When MgGa₂Te₄ (I4̄, #82) is calculated with r²SCAN+rVV10, the highest hole effective mass in any crystal direction is 0.83 m_0, the valence-band DOS effective mass is 2.60 m_0, the splitting between the top two valence bands at the VBM is 0.00 eV and the minimum splitting between the top two valence bands near the VBM is 0.00 eV.